Computed values

Cr3Ir in Pm-3m by PBEsol+DMFT => electronic specific-heat coefficient γ 17.116 mJ/(mol K²)
CaCu3Fe2Sb2O12 in Pn-3 by r²SCAN+U => constant-volume heat capacity (Cv, 50 K) 42 J/(mol K), constant-volume heat capacity (Cv, 100 K) 148 J/(mol K), constant-volume heat capacity (Cv, 200 K) 300 J/(mol K), constant-volume heat capacity (Cv, 298 K) 382 J/(mol K), constant-volume heat capacity (Cv, 600 K) 464 J/(mol K), constant-volume heat capacity (Cv, 1000 K) 486 J/(mol K)
YLuFe2In4 in Amm2 by PBEsol+DMFT => electronic specific-heat coefficient γ 115.04 mJ/(mol K²)
Mn2TaGa in P4/mmm by r²SCAN => distance to the convex hull 98 meV atom⁻¹, cohesive energy (E_coh) 4.43 eV atom⁻¹, DOS at EF 0.47 per eV per atom, bare electronic specific heat coefficient γ 4.40 mJ/(mol K²), volumetric mass density 10.43 g/cm3, ΔEf with SOC -0.125 eV atom⁻¹
Mg3Zr2Ti2 in Cmmm by r²SCAN => distance to the convex hull 108 meV atom⁻¹, cohesive energy (E_coh) 3.60 eV atom⁻¹, DOS at EF 0.51 per eV per atom, bare electronic specific heat coefficient γ 8.47 mJ/(mol K²), volumetric mass density 3.89 g/cm3
Y2CSe in R-3m by r²SCAN => S_vib at 50 K 7.6 J/(mol K), S_vib at 100 K 33.2 J/(mol K), S_vib at 200 K 80.4 J/(mol K), S_vib at 298 K 114.8 J/(mol K), S_vib at 600 K 180.8 J/(mol K), S_vib at 1000 K 230.8 J/(mol K)
Co4Ge5 in P21/m by r²SCAN => distance to the convex hull 81 meV atom⁻¹, cohesive energy (E_coh) 4.27 eV atom⁻¹, DOS at EF 0.22 per eV per atom, bare electronic specific heat coefficient γ 4.68 mJ/(mol K²), volumetric mass density 8.26 g/cm3
Ni(VO)2(PO4)2 in P21/c by r²SCAN+U => constant-volume heat capacity (Cv, 50 K) 24 J/(mol K), constant-volume heat capacity (Cv, 100 K) 87 J/(mol K), constant-volume heat capacity (Cv, 200 K) 188 J/(mol K), constant-volume heat capacity (Cv, 298 K) 246 J/(mol K), constant-volume heat capacity (Cv, 600 K) 326 J/(mol K), constant-volume heat capacity (Cv, 1000 K) 354 J/(mol K)
CoIrAl2 in I4/mmm, at the lattice parameters of CoNiAl2 by PBEsol+DMFT => electronic specific-heat coefficient γ 4.728 mJ/(mol K²)
TiNbNi in Ima2 by r²SCAN => distance to the convex hull 36 meV atom⁻¹, cohesive energy (E_coh) 5.49 eV atom⁻¹, DOS at EF 0.99 per eV per atom, bare electronic specific heat coefficient γ 6.99 mJ/(mol K²), volumetric mass density 7.33 g/cm3
Ca2HfRh4As3 in P-4m2 by r²SCAN => distance to the convex hull 79 meV atom⁻¹, cohesive energy (E_coh) 5.02 eV atom⁻¹, DOS at EF 0.39 per eV per atom, bare electronic specific heat coefficient γ 9.2 mJ/(mol K²), volumetric mass density 8.14 g/cm3, ΔEf with SOC -0.928 eV atom⁻¹
C24H12Cl4FeO10S8 in C2/m by r²SCAN+rVV10 => distance to the convex hull 302 meV atom⁻¹, cohesive energy (E_coh) 4.95 eV atom⁻¹, DOS at EF 0.12 per eV per atom, bare electronic specific heat coefficient γ 15.9 mJ/(mol K²), volumetric mass density 1.92 g/cm3
Ba5Pd2Ag in I4/mcm by r²SCAN => distance to the convex hull 25 meV atom⁻¹, cohesive energy (E_coh) 3.04 eV atom⁻¹, DOS at EF 0.66 per eV per atom, bare electronic specific heat coefficient γ 12.56 mJ/(mol K²), volumetric mass density 5.57 g/cm3
Ca2Ir2GeSi in P4mm by r²SCAN => distance to the convex hull 68 meV atom⁻¹, cohesive energy (E_coh) 5.30 eV atom⁻¹, DOS at EF 0.49 per eV per atom, bare electronic specific heat coefficient γ 6.96 mJ/(mol K²), volumetric mass density 7.83 g/cm3, ΔEf with SOC -0.787 eV atom⁻¹
Y4Ni3Zn in Pmm2 by r²SCAN => distance to the convex hull 16 meV atom⁻¹, cohesive energy (E_coh) 4.35 eV atom⁻¹, DOS at EF 0.68 per eV per atom, bare electronic specific heat coefficient γ 12.80 mJ/(mol K²), volumetric mass density 5.96 g/cm3
Ca3RhIn3Ge2 in P-62m by PBEsol+DMFT => electronic specific-heat coefficient γ 15.885 mJ/(mol K²)
TiRhZn2 in P21/m by r²SCAN => distance to the convex hull 71 meV atom⁻¹, cohesive energy (E_coh) 3.74 eV atom⁻¹, DOS at EF 0.54 per eV per atom, bare electronic specific heat coefficient γ 5.04 mJ/(mol K²), volumetric mass density 8.20 g/cm3
W3Al in Pm-3n by PBEsol => lowest optical phonon frequency at Γ (imaginary shown as negative) 126.0 cm⁻¹, isotropically averaged linear thermal expansion coefficient (TEC) at 300 K 5.429 ppm/K, mode-averaged Grüneisen parameter at T = 300 K 1.746, constant-pressure heat capacity at 300 K 93.16 J/(mol K), entropy at 298.15 K 119.36 J/(mol K)
Sc2Ni2Si in Immm by r²SCAN => distance to the convex hull 20 meV atom⁻¹, cohesive energy (E_coh) 5.12 eV atom⁻¹, DOS at EF 0.74 per eV per atom, bare electronic specific heat coefficient γ 8.75 mJ/(mol K²), volumetric mass density 5.12 g/cm3
ScMg8 in I4/mmm by r²SCAN => distance to the convex hull 10 meV atom⁻¹, cohesive energy (E_coh) 1.97 eV atom⁻¹, DOS at EF 0.49 per eV per atom, bare electronic specific heat coefficient γ 10.44 mJ/(mol K²), volumetric mass density 1.94 g/cm3
Y6PdTe2 in P-62m by r²SCAN+rVV10 => distance to the convex hull 22 meV atom⁻¹, cohesive energy (E_coh) 4.86 eV atom⁻¹, DOS at EF 0.84 per eV per atom, bare electronic specific heat coefficient γ 17.82 mJ/(mol K²), volumetric mass density 6.12 g/cm3, ΔEf with SOC -0.907 eV atom⁻¹
La2CoZnN in P4/mmm by r²SCAN => distance to the convex hull 111 meV atom⁻¹, cohesive energy (E_coh) 4.41 eV atom⁻¹, DOS at EF 0.49 per eV per atom, bare electronic specific heat coefficient γ 5.80 mJ/(mol K²), volumetric mass density 6.77 g/cm3
Cm4BCl5 in C2/m by r²SCAN+rVV10 => distance to the convex hull 16 meV atom⁻¹, cohesive energy (E_coh) 4.78 eV atom⁻¹, DOS at EF 0.11 per eV per atom, bare electronic specific heat coefficient γ 0.31 ×10⁻⁴ k_B/K per atom, volumetric mass density 7.60 g/cm3, total magnetic moment 0.00 μB per formula unit
Pt2CdZn in P4/mmm by r²SCAN => S_vib at 50 K 21.6 J/(mol K), S_vib at 100 K 62.8 J/(mol K), S_vib at 200 K 122.0 J/(mol K), S_vib at 298 K 160.0 J/(mol K), S_vib at 600 K 228.4 J/(mol K), S_vib at 1000 K 279.2 J/(mol K)
ScRhCuSi2 in F222 by PBEsol+DMFT => electronic specific-heat coefficient γ 7.730 mJ/(mol K²)
TiNi6As in P4/mmm by PBEsol+DMFT => electronic specific-heat coefficient γ 12.432 mJ/(mol K²)
AgPbMnBr6 in P312 by r²SCAN+U+rVV10 => distance to the convex hull 54 meV atom⁻¹, DOS at EF 0.56 per eV per atom, bare electronic specific heat coefficient γ 11.88 mJ/(mol K²), volumetric mass density 5.30 g/cm3, ΔEf with SOC -0.790 eV atom⁻¹
RuZn15 in P-6m2 by r²SCAN => distance to the convex hull 38 meV atom⁻¹, cohesive energy (E_coh) 1.82 eV atom⁻¹, DOS at EF 0.28 per eV per atom, bare electronic specific heat coefficient γ 10.7 mJ/(mol K²), volumetric mass density 8.08 g/cm3
Sc8GaAl2 in Immm by r²SCAN => distance to the convex hull 95 meV atom⁻¹, cohesive energy (E_coh) 4.11 eV atom⁻¹, DOS at EF 0.67 per eV per atom, bare electronic specific heat coefficient γ 17.5 mJ/(mol K²), volumetric mass density 3.33 g/cm3
Mg4Pd5Bi in P4/mmm by r²SCAN => distance to the convex hull 35 meV atom⁻¹, cohesive energy (E_coh) 3.56 eV atom⁻¹, DOS at EF 0.36 per eV per atom, bare electronic specific heat coefficient γ 8.4 mJ/(mol K²), volumetric mass density 8.28 g/cm3, ΔEf with SOC -0.581 eV atom⁻¹
La11Rh4Ga9 in Cmmm by r²SCAN => distance to the convex hull 41 meV atom⁻¹, cohesive energy (E_coh) 4.50 eV atom⁻¹, DOS at EF 0.71 per eV per atom, bare electronic specific heat coefficient γ 39.8 mJ/(mol K²), volumetric mass density 7.14 g/cm3
LaAl3Ge in I4mm by r²SCAN => distance to the convex hull 56 meV atom⁻¹, cohesive energy (E_coh) 4.14 eV atom⁻¹, DOS at EF 0.32 per eV per atom, bare electronic specific heat coefficient γ 3.80 mJ/(mol K²), volumetric mass density 4.69 g/cm3